DFT results

At the r2SCAN level, the gold gallium tin antimonide Au₄GaSnSb₂ in I4/mmm, tetragonal shows a partial DOS of Au 5d states at EF per eV and Au atom of 0.097, a partial DOS of Ga 4s states at EF per eV and Ga atom of 0.090, a partial DOS of Ga 4p states at EF per eV and Ga atom of 0.38, a partial DOS of Sn 5s states at EF per eV and Sn atom of 0.047, a partial DOS of Sn 5p states at EF per eV and Sn atom of 0.68 and a partial DOS of Sb 5s states at EF per eV and Sb atom of 0.048.
According to r2SCAN, La₄NiIn₁₂ intermetallic in Im-3m, cubic has a partial DOS of La 5d states at EF per eV and La atom of 0.33, a partial DOS of La 4f states at EF per eV and La atom of 0.076, a partial DOS of Ni 3d states at EF per eV and Ni atom of 0.26, a partial DOS of In 5s states at EF per eV and In atom of 0.051 and a partial DOS of In 5p states at EF per eV and In atom of 0.14.
According to r2SCAN, Ti₂TaAg intermetallic in P4/mmm, tetragonal has a partial DOS of Ti 3d states at EF per eV and Ti atom of 0.89, a partial DOS of Ta 5d states at EF per eV and Ta atom of 0.32 and a partial DOS of Ag 4d states at EF per eV and Ag atom of 0.048.
According to r2SCAN, NbVMo₂ intermetallic in Fm-3m, cubic has a partial DOS of Nb 4d states at EF per eV and Nb atom of 0.38, a partial DOS of V 3d states at EF per eV and V atom of 0.62 and a partial DOS of Mo 4d states at EF per eV and Mo atom of 0.45.
According to r2SCAN, the magnesium rhodium boride MgRh₃B in P6₃/mmc, hexagonal has a partial DOS of Rh 4d states at EF per eV and Rh atom of 1.17 and a partial DOS of B 2p states at EF per eV and B atom of 0.13.
At the r2SCAN level, the lanthanum silver gold silicide La₂AgAuSi₂ in P-6m2, hexagonal shows a partial DOS of La 5d states at EF per eV and La atom of 0.57, a partial DOS of La 4f states at EF per eV and La atom of 0.031, a partial DOS of Ag 4d states at EF per eV and Ag atom of 0.035, a partial DOS of Au 5d states at EF per eV and Au atom of 0.026 and a partial DOS of Si 3p states at EF per eV and Si atom of 0.12.
According to r2SCAN, GeP₄ in P2₁/c, monoclinic has a partial DOS of Ge 4s states at EF per eV and Ge atom of 0.075, a partial DOS of Ge 4p states at EF per eV and Ge atom of 0.10 and a partial DOS of P 3p states at EF per eV and P atom of 0.14.
According to r2SCAN, SrCu₂BSe₄ in I-42m, tetragonal has a partial DOS of Sr 4d states at EF per eV and Sr atom of 0.085, a partial DOS of Cu 3d states at EF per eV and Cu atom of 0.69, a partial DOS of B 2p states at EF per eV and B atom of 0.081 and a partial DOS of Se 4p states at EF per eV and Se atom of 0.59.
According to r2SCAN, LaMgIn intermetallic in Imma, orthorhombic has a partial DOS of La 5d states at EF per eV and La atom of 0.87, a partial DOS of La 4f states at EF per eV and La atom of 0.082, a partial DOS of In 5s states at EF per eV and In atom of 0.038 and a partial DOS of In 5p states at EF per eV and In atom of 0.29.
According to r²SCAN+rVV10, TlAuPaTe4 in P21/m has a partial DOS of Te 5p states at EF per eV and Te atom of 0.076.
According to r2SCAN, Mg3Pd in P63cm has a partial DOS of Pd 4d states at EF per eV and Pd atom of 0.12.
At the r2SCAN level, Sc2Rh3In in P-3m1 shows a partial DOS of Sc 3d states at EF per eV and Sc atom of 0.23, a partial DOS of Rh 4d states at EF per eV and Rh atom of 0.12, a partial DOS of In 5s states at EF per eV and In atom of 0.004 and a partial DOS of In 5p states at EF per eV and In atom of 0.18.
At the r2SCAN level, ordered LaGe₁.₅Si₀.₅ in Imm2, orthorhombic shows a partial DOS of La 5d states at EF per eV and La atom of 0.45, a partial DOS of La 4f states at EF per eV and La atom of 0.13, a partial DOS of Ge 4s states at EF per eV and Ge atom of 0.084, a partial DOS of Ge 4p states at EF per eV and Ge atom of 0.24 and a partial DOS of Si 3p states at EF per eV and Si atom of 0.23.
According to r2SCAN, La₄Co₃ intermetallic in R-3m, rhombohedral has a partial DOS of La 5d states at EF per eV and La atom of 0.27, a partial DOS of La 4f states at EF per eV and La atom of 0.043 and a partial DOS of Co 3d states at EF per eV and Co atom of 0.24.
According to r2SCAN, the titanium nickel germanide TiNiGe₂ in P4/nmm, tetragonal has a partial DOS of Ti 3d states at EF per eV and Ti atom of 1.26, a partial DOS of Ni 3d states at EF per eV and Ni atom of 0.62, a partial DOS of Ge 4s states at EF per eV and Ge atom of 0.029 and a partial DOS of Ge 4p states at EF per eV and Ge atom of 0.24.
According to r2SCAN, Ti6VIn in R-3m has a partial DOS of Ti 3d states at EF per eV and Ti atom of 0.75, a partial DOS of V 3d states at EF per eV and V atom of 0.54, a partial DOS of In 5s states at EF per eV and In atom of 0.016 and a partial DOS of In 5p states at EF per eV and In atom of 0.096.
At the r2SCAN level, LaPdGaN in P4/nmm shows a partial DOS of La 5d states at EF per eV and La atom of 0.35, a partial DOS of La 4f states at EF per eV and La atom of 0.062, a partial DOS of Pd 4d states at EF per eV and Pd atom of 0.20, a partial DOS of Ga 4s states at EF per eV and Ga atom of 0.077, a partial DOS of Ga 4p states at EF per eV and Ga atom of 0.32 and a partial DOS of N 2p states at EF per eV and N atom of 0.13.
At the r2SCAN level, the yttrium rhodium boride Y₅Rh₁₅B₄ in P4/mmm, tetragonal shows a partial DOS of Y 4d states at EF per eV and Y atom of 0.21, a partial DOS of Rh 4d states at EF per eV and Rh atom of 0.97 and a partial DOS of B 2p states at EF per eV and B atom of 0.098.
According to r2SCAN, SrAg5Sn7 in Imm2 has a partial DOS of Sr 4d states at EF per eV and Sr atom of 0.32, a partial DOS of Ag 4d states at EF per eV and Ag atom of 0.051, a partial DOS of Sn 5s states at EF per eV and Sn atom of 0.094 and a partial DOS of Sn 5p states at EF per eV and Sn atom of 0.40.
According to r2SCAN, Nb₂Ni₉Al intermetallic in P4/mmm, tetragonal has a partial DOS of Nb 4d states at EF per eV and Nb atom of 1.41, a partial DOS of Ni 3d states at EF per eV and Ni atom of 0.46 and a partial DOS of Al 3p states at EF per eV and Al atom of 0.58.
According to r²SCAN+rVV10, the strontium gold antimonide SrAuSb in P6₃/mmc, hexagonal has a partial DOS of Sr 4d states at EF per eV and Sr atom of 0.011, a partial DOS of Au 5d states at EF per eV and Au atom of 0.011, a partial DOS of Sb 5s states at EF per eV and Sb atom of 0.006 and a partial DOS of Sb 5p states at EF per eV and Sb atom of 0.042.
At the r2SCAN level, Y12ZrIn3 in P4/mmm shows a partial DOS of Y 4d states at EF per eV and Y atom of 0.83, a partial DOS of Zr 4d states at EF per eV and Zr atom of 1.04, a partial DOS of In 5s states at EF per eV and In atom of 0.012 and a partial DOS of In 5p states at EF per eV and In atom of 0.25.
According to r2SCAN, the hafnium zirconium nitride HfZr₂N in Cmc2₁, orthorhombic has a partial DOS of Hf 5d states at EF per eV and Hf atom of 0.59, a partial DOS of Zr 4d states at EF per eV and Zr atom of 0.72 and a partial DOS of N 2p states at EF per eV and N atom of 0.070.
At the r2SCAN level, Sc₅Cu intermetallic in C2/m, monoclinic shows a partial DOS of Sc 3d states at EF per eV and Sc atom of 0.93 and a partial DOS of Cu 3d states at EF per eV and Cu atom of 0.16.